DFT results

r2SCAN predicts that nickel trialuminide [#63] has a volume of the unit cell of 230.9 Å³ and a number of atoms in the cell of 16. r²SCAN+rVV10 gives InGaSbSe$_{2}$ [#166] a unit-cell volume (hexagonal axes, Z = 6) of 865.2 Å³. HSE06+D3 gives InSb$_{3}$Se$_{6}$ [#11] a cell volume of 511.4 Å³ and a number of atoms in the cell of 20. r²SCAN+rVV10 predicts that LaVOSe$_{2}$ [#12] has a cell volume V of 383.2 Å³, a number of atoms in the cell of 20 and a volume per atom of 19.16 Å³. optPBE-vdW predicts that MgBeGe$_{2}$As$_{4}$ [#82] has a unit cell volume of 370.6 Å³ and a number of atoms in the cell of 16. SevenNet-l3i5 (machine-learned potential) gives BaTi2InO6 [Cm] a cell volume (Z = 2) of 323.9 Å³. HSE06 predicts that Tl2Ca2Pb2Mg3Ge4S16 [I-42d] has a unit-cell volume (116 atoms) of 2806 Å³. r2SCAN predicts that TiNbZn$_{4}$ [#216] has a conventional cell volume (Z = 4) of 353.2 Å³. r2SCAN gives Li$_{6}$CaThN$_{4}$ [#10] a cell volume (12 atoms) of 126.6 Å³ and a volume per atom of 10.55 Å³. PBEsol gives Nb$_{2}$FeIr$_{3}$ [#65] a unit cell volume (Z = 2) of 172.8 Å³. r2SCAN gives Ru$_{2}$GaB [#63] a unit cell volume (Z = 4) of 189.0 Å³. PBEsol predicts that Ca$_{5}$Tm$_{10}$H$_{4}$O$_{10}$F$_{16}$ [#164] has a unit cell volume (Z = 1) of 558.9 Å³. r²SCAN+U gives CuVF$_{8}$ [#2] a unit cell volume (10 atoms) of 126.1 Å³. PBEsol predicts that Mg2BeHgS4 [R3m] has a unit cell volume (hexagonal axes) of 1009 Å³ and a number of formula units Z of 6. HISS+SOC gives stannite CZGSe [#121] a unit cell volume (16 atoms) of 348.5 Å³. SevenNet-l3i5 (machine-learned potential) gives Mg$_{4}$InNbO$_{8}$ [#82] a unit cell volume of 396.7 Å³, a number of atoms in the cell of 28 and a volume per atom of 14.17 Å³. r2SCAN gives Ti$_{3}$RuO$_{8}$ [#71] a unit cell volume of 252.0 Å³, a number of formula units Z of 2 and a volume per atom of 10.50 Å³. HSE06 gives titanite-type CaAlTaO$_{5}$ a unit cell volume (Z = 4) of 405.1 Å³ and a volume per atom of 12.66 Å³. PBEsol gives BiSb3Te3S3 [Pm] a volume of the unit cell (Z = 2) of 589.6 Å³. PBE predicts that Ta$_{3}$Ti [#225] has a conventional cell volume (Z = 4) of 287.4 Å³. r2SCAN predicts that V$_{2}$BC [#63] has a volume of the unit cell (Z = 4) of 145.4 Å³. r2SCAN gives cubic Laves phase PuNi$_{2}$ a unit cell volume of 356.6 Å³, a number of formula units Z of 8 and a volume per atom of 14.86 Å³. PBEsol predicts that CdGa$_{4}$P$_{4}$Se [#8] (remark: doubtful: it relaxed to a cell whose proportions differ from the given one's by over 8%) has a conventional cell volume (Z = 2) of 428.3 Å³. PBEsol gives ditantalum nitride [#162] a unit cell volume (9 atoms) of 117.9 Å³. optB86b-vdW predicts that Li$_{2}$MgHgSb$_{2}$ [#122] has a unit cell volume (24 atoms) of 591.4 Å³. PBEsol predicts that MoO3 [Pm-3m] has a conventional cell volume (Z = 1) of 54.37 Å³. r²SCANh predicts that CaAlB3O7 [Cmme] has a conventional cell volume of 404.6 Å³ and a number of atoms in the cell of 48. MACE-MPA-0 (machine-learned potential) gives FePdSi$_{2}$ [#4] a unit cell volume (8 atoms) of 97.70 Å³. HSE06 gives Al$_{3}$AsSb$_{2}$ [#186] a cell volume of 325.6 Å³ and a number of atoms in the cell of 12. MACE-MPA-0 (machine-learned potential) gives Cu$_{2}$MgSiSe$_{4}$ [#164] a unit cell volume of 190.5 Å³ and a number of atoms in the cell of 8. PBEsol predicts that YTiGe [#129] has a unit-cell volume of 122.0 Å³ and a number of formula units Z of 2. SevenNet-0 (machine-learned potential) predicts that Ag$_{4}$Zn$_{2}$TiGeTe$_{8}$ [#5] has a cell volume of 1015 Å³ and a number of formula units Z of 2.